Mn₃CoO₈ (No. 166) / HSE06 hybrid DFT / theoretical Eg 2.65 eV
P63/mmc Ta3AlC2(0001) on I4/mmm Rb2HgO2(001) / r²SCAN+rVV10 / shortest nearest-neighbor distance across the interface 4.05 Å / interface dipole potential step ΔV 2.12 eV
ordered W₀.₇₅Mo₀.₂₅Te₀.₅SeS₀.₅ (No. 156) / HSE06 hybrid DFT / theoretical Eg (with SOC) 0.00 eV
InCsPo₂ (No. 140) / r²SCAN+rVV10 / energy above the convex hull 0.0 meV/atom / cohesion energy 2.83 eV per atom / theoretical density 6.73 g/cc / formation energy with SOC -0.684 eV per atom
stannite-type GaZn₂CuSe₄ / the study of doping limits (r²SCAN+rVV10, against HSE06's band edges) / EC − EF at the n-type doping limit 0.65 eV / p-type dopability limit above the valence band edge 0.23 eV
Ru₆Zr₅Hf (No. 71) / r2SCAN meta-GGA / theoretical Eg 0.00 eV
PbCu2F6 (C2/m) / r2SCAN meta-GGA / E_f -2.05 eV per atom
Zn₂Rb₃F₈ (No. 166) / HSE06 hybrid DFT / theoretical band gap in one spin channel 7.78 eV